Sc2Zr2BiSb in I4mm by r2SCAN → density of states at the Fermi level 1.06 per eV per atom
Dy2O3 in P-3m1, no. 164, N replacing O, crystallographic site 1a located at 0, 0, 0 by r2SCAN with HSE06 band edges (remark: 4f levels left out) → acceptor ionization energy (0/-) 2.10 eV, (0/-) thermodynamic transition level below the conduction band edge 3.65 eV
V5Mo in P-3m1, +1.2% biaxial strain in the (0001) plane by r2SCAN+D3(BJ)-ATM → N(E) within ~0.2 eV of E_F 1.333 states/eV per atom, direction-averaged in-plane stress σ_ip (positive for tension) 1.139 GPa
Rb4Pa3NpS12 in Im-3m, no. 229 by r2SCAN+rVV10 → shortest Np–S bond length 2.60 angstrom, shortest Pa–S bond length 2.61 angstrom, shortest Rb–S bond length 3.69 angstrom